We ran r2SCAN+rVV10 on Cmcm Ta3N5(110) on Pcca BiGaO3(001) and found that its W_sep is 1.58 J/m2, its shortest distance across the interface is 1.94 Å and its interfacial dipole energy is -0.26 eV.
When Au9Sn(100) [C2/m, monoclinic] (14.0 Å film) is calculated with DFT (PBEsol) (remark: doubtful), the near-Fermi-level density of states (DOS, window half-width ≈ 0.2 eV) is 0.299 states/eV per atom.
We ran DFT (PBEsol) on Cd3Mg2Te5 [R3m, rhombohedral] and found that its enthalpy of formation is -0.56 eV/atom.
We ran r2SCAN+U+rVV10 on WOCl3 [P-42_1m, tetragonal] and found that its density ρ is 4.58 g/cm^3 and its energy relative to competing phases is -19 meV atom⁻¹.
When CsVSSe2 [P-1] is calculated with DFT (PBEsol), the near-Fermi-level density of states (DOS, window half-width ≈ 0.4 eV) is 0.340 states/eV per atom, the spin polarization around the Fermi energy is -14.14 %, the shear modulus (VRH average) is 9.14 GPa, the Hill Young's modulus EH is 23.39 GPa, the largest on-site spin moment is 0.429 μ_B and the νH is 0.280.
We ran DFT (r2SCAN) on La3Zn2Ga [P4/mmm, tetragonal] and found that its CIELAB lightness is 83, its CIELAB red-green coordinate a* is -3, its CIELAB b* is -1 and its chroma in the CIE L*a*b* colour space is 3.
We ran r2SCAN+rVV10 on KTl2PaI8 [P2/m, monoclinic] and found that its computed minimum direct energy gap is 0.80 eV and its computed Eg (with SOC) is 0.66 eV.
When negative charge carriers (e⁻) in monoclinic double perovskite La2MgHfO6 is calculated with r2SCAN+SOC, the Seebeck coefficient S at T = 600 K and doping concentration 1e+18 cm⁻³ is -776 μV K⁻¹, the Seebeck coefficient S at T = 600 K and doping concentration 1e+19 cm⁻³ is -577 μV K⁻¹, the Seebeck coefficient S at T = 600 K and doping concentration 1e+20 cm⁻³ is -379 μV K⁻¹ and the Seebeck coefficient S at T = 600 K and doping concentration 1e+21 cm⁻³ is -180 μV K⁻¹.
We ran DFT (r2SCAN) on TlAgPuS3 [Cmcm] and found that its mean atomic volume is 24.9 Å^3/atom.
We ran DFT (r2SCAN) on GdV2O4 [I4_1/amd, tetragonal] and found that its mean atomic volume is 11.4 Å^3/atom.
When Mg11Ni2Mn7Ge10O40 [R-3m, rhombohedral] is calculated with r2SCAN+U, the mean atomic volume is 10.4 Å^3/atom.
When a neutral Se vacancy in LiSr3AlSb2Se2 [P2/m] is calculated with r2SCAN+rVV10, the net magnetic moment of the vacancy supercell relative to the pristine supercell is 0.00 μ_B.
We ran r2SCAN+rVV10 on wurtzite-stannite Ag2HgSnS4 and found that its number of electrons in occupied 4d states per Ag atom is 9.8, its centroid of the occupied Ag 4d PDOS (E_VBM = 0) is -3.13 eV, its number of electrons in occupied 5d states per Hg atom is 10, its centroid of the occupied Hg 5d PDOS (E_VBM = 0) is -6.80 eV, its number of electrons in occupied 5s states per Sn atom is 1.2 and its centroid of the occupied Sn 5s PDOS (E_VBM = 0) is -8.97 eV.
We ran r2SCAN+rVV10 with HSE06 band edges on F on Se's site in CsGaSe3 [P21/c] (site 4e at 0.5 0.67 0.69) (remark: further charges may be stable) and found that its no-phonon line energy for electron trapping by the defect in charge state +1 is 1.48 eV and its classical nonradiative multiphonon (NMP) barrier for electron capture in charge state +1 is 0.04 eV.
We ran hybrid DFT (HSE06) on NaSe [C2/m, monoclinic] and found that its computed direct gap Eg,dir is 1.763 eV.
We ran hybrid DFT (HSE06) on WO3 [P-42_1m, tetragonal] (-0.75% biaxial strain in the (001) plane) and found that its lowest optical phonon frequency at Γ (imaginary shown as negative) is -50.62 cm⁻¹.
When Dy2Se3 [Pnma, orthorhombic] is calculated with r2SCAN shifted to the HSE06 gap, the long-wavelength index of refraction is 2.87, the ε∞ is 8.24, the real refractive index (589 nm) is 3.26, the birefringence Δn at long wavelengths is 0.081, the birefringence Δn at 589 nm is 0.145 and the optical absorption edge at 1 μm⁻¹ (direct transitions only) is 1.68 eV.
We ran DFT (r2SCAN) on LaCuGa6 [P4/mmm, tetragonal] and found that its volume-specific absorption cross-section σ_abs/V of a small sphere in H₂O (400–700 nm) is 10 μm²/μm³ and its volume-specific absorption cross-section σ_abs/V of a small sphere in H₂O (700–1350 nm) is 4.1 μm²/μm³.
We ran DFT (PBEsol) on Sc2NO [R-3m] and found that its near-Fermi-level density of states (DOS, window half-width ≈ 0.2 eV) is 0.267 states/eV per atom, its average Fermi velocity is 6.780 10⁵ m/s, its shear modulus (VRH average) is 144.4 GPa, its Hill Young's modulus EH is 349.3 GPa, its elastic constant C11 is 398.7 GPa and its elastic constant C12 is 100.7 GPa.
When LaSeF [P6_3/mmc, hexagonal] is calculated with r2SCAN shifted to the HSE06 gap, the real part of the refractive index at 589 nm with the electric field perpendicular to c is 2.47 and the real part of the refractive index for E ∥ c at 589 nm is 2.58.
When electrons in Cs2KRh(CN)6 [P21/c] is calculated with r2SCAN+SOC (remark: The electrons are so heavy that they may hop rather than move in bands, which the calculation assumes), the Seebeck coefficient S at T = 900 K and doping concentration 1e+18 cm⁻³ is -789 μV K⁻¹, the Seebeck coefficient S at T = 900 K and doping concentration 1e+19 cm⁻³ is -591 μV K⁻¹, the Seebeck coefficient S at T = 900 K and doping concentration 1e+20 cm⁻³ is -392 μV K⁻¹ and the Seebeck coefficient S at T = 900 K and doping concentration 1e+21 cm⁻³ is -187 μV K⁻¹.
When La2SnO [P4/nmm, tetragonal] is calculated with r2SCAN+rVV10, the incompressibility is 71 GPa.
We ran r2SCAN+rVV10 with HSE06 band edges on the sulfur self-interstitial (S_i) in InSbS3 [Pnma, orthorhombic] (in the growth that favours it most) (remark: further charges may be stable) and found that its defect formation energy at mid-gap is 1.15 eV.
We ran DFT (r2SCAN) on Ag4AuZn2 [Pbam] and found that its total DOS at the Fermi energy calculated with SOC is 0.29 per eV per atom.